Crystal & Symmetry & Theory & Remark & Mixing energy relative to RbWCl6 and RbMoCl6 in the R-3m structure [meV atom⁻¹] \\
\hline
Rb2MoWCl12 & R-3m & GGA-PBEsol & doubtful: the cells may be in different spin or electronic states, so their differences needn't come from the stated change & -11.32 \\